Calculated properties

formula	symmetry	system	functional	result
Cu8W	I4/mmm	-	PET-OMat-S (machine-learned potential)	Hill-averaged shear modulus G_H 44.36 GPa; Young's modulus E in the Hill approximation 121.8 GPa; C11 203.2 GPa; C12 124.7 GPa; C13 154.0 GPa; C33 166.0 GPa
Ge2La5Te2	Cmce	-	r²SCAN+rVV10	nearest-neighbour La–Ge distance 3.07 Å; nearest-neighbour La–Te distance 3.25 Å
CdMgP4Si2	I-4	antisite cadmium on the magnesium sublattice, Δμ at the growth limit of lowest defect ΔH_f	r²SCAN with HSE06 band edges	formation energy in the +2 charge state with the Fermi level at the valence band maximum 0.78 eV; formation energy in the +1 charge state with the Fermi level at the valence band maximum 0.27 eV; formation energy in the 0 charge state with the Fermi level at the valence band maximum 0.04 eV
CaK4O14Si4U	P-4n2	-	r²SCAN + spin-orbit coupling	energy separation of the spin-split valence bands 0.00 meV; conduction band spin-splitting energy 0.00 meV
AsCr2Na2S6	C2/m	-	DFT (r2SCAN)	magnitude of the Cr quadrupole coupling constant 3.77 MHz; highest ν_NQR(Cr) 1.91 MHz; electric field gradient V_zz at As -2.50 ×10²¹ V/m²; EFG asymmetry parameter η at the As site 0.27; magnitude of the As quadrupole coupling constant 18.8 MHz; highest ν_NQR(As) 9.50 MHz
B2 AlOs	-	-	DFT (r2SCAN)	real part ε_1 of the complex permittivity for 633 nm light -9.6; optical dielectric constant (imaginary part, 633 nm) 2.3
AgAuCuZn3	P21/m	-	DFT (r2SCAN)	electric field gradient V_zz at Cu 1.44 ×10²¹ V/m²; EFG asymmetry parameter η at the Cu site 0.29; magnitude of the Cu quadrupole coupling constant 7.66 MHz; highest ν_NQR(Cu) 3.88 MHz; electric field gradient V_zz at Ag 3.32 ×10²¹ V/m²; EFG asymmetry parameter η at the Ag site 0.63
CdF2Se2Sr2	P-4m2	-	DFT (r2SCAN)	electron effective mass 0.30 m_e
PtSi24Ta11	C2	-	DFT (r2SCAN)	bulk elastic modulus 191 GPa
Sr2ZnAsP	Cmc21	-	hybrid DFT (HSE06)	calculated E_g^dir 1.46 eV; calculated E_g (with SOC) 1.44 eV
FeGaMgO4	Imma	calculated at 300 K	r²SCAN+U	median free path of the heat carriers 150 nm; median heat-carrier speed 4.4 km/s; median heat-carrier lifetime 30 ps
AlMoSc	Amm2	-	DFT (r2SCAN)	ρλ along the worst axis 41.2 ×10⁻¹⁶ Ω m²